Computed values

When tetragonal BaLa₂NiO₅ [I4/mcm, tetragonal] is calculated with DFT (PBE), the maximum magnetic moment on an individual atom is 1.35 μ_B, the saturation magnetization is 0.00 T and the energy by which FM order is favored over the best competing order is -1 meV per magnetic atom.
When cubic Mn₂Ni₃Sb₂ [Pn3̄m, cubic] is calculated with r2SCAN meta-GGA, the maximum magnetic moment on an individual atom is 3.88 μ_B, the saturation magnetization is 0.91 T, the abs((N_↑ − N_↓)/(N_↑ + N_↓)) at EF is 12 % and the energy by which FM order is favored over the best competing order is 22 meV per magnetic atom.
We ran r2SCAN meta-GGA on tetragonal Ti₂RhH₂ [I4/mmm, tetragonal] (remark: the magnetic order is undecided) and found that its maximum magnetic moment on an individual atom is 0.16 μ_B, its saturation magnetization is 0.15 T, its abs((N_↑ − N_↓)/(N_↑ + N_↓)) at EF is 24 % and its energy by which FM order is favored over the best competing order is 3 meV per magnetic atom.
When YHf4TaGa4 [Pm] is calculated with r2SCAN meta-GGA, the maximum magnetic moment on an individual atom is 0.22 μ_B, the saturation magnetization is 0.08 T, the abs((N_↑ − N_↓)/(N_↑ + N_↓)) at EF is 12 % and the energy by which FM order is favored over the best competing order is 5 meV per magnetic atom.
We ran r²SCAN+U on tetragonal CsCoF₄ [P4/nmm, tetragonal] and found that its maximum magnetic moment on an individual atom is 3.07 μ_B, its saturation magnetization is 0.00 T and its energy by which FM order is favored over the best competing order is -106 meV per magnetic atom.
We ran r2SCAN meta-GGA on Ti3Fe9Si4 [I4/mmm] and found that its maximum magnetic moment on an individual atom is 2.92 μ_B, its saturation magnetization is 0.26 T, its abs((N_↑ − N_↓)/(N_↑ + N_↓)) at EF is 100 % and its energy by which FM order is favored over the best competing order is 7 meV per magnetic atom.
When monoclinic MnSiF₆ (manganese hexafluorosilicate) [P2₁/c, monoclinic] is calculated with r²SCAN+U (remark: the magnetic order is undecided), the maximum magnetic moment on an individual atom is 4.30 μ_B, the saturation magnetization is 0.00 T and the energy by which FM order is favored over the best competing order is 0.0 meV per magnetic atom.
When Na7Fe3O10 [C2/m] is calculated with r²SCAN+U (remark: the magnetic order is undecided), the maximum magnetic moment on an individual atom is 3.97 μ_B, the saturation magnetization is 0.00 T and the energy by which FM order is favored over the best competing order is -1 meV per magnetic atom.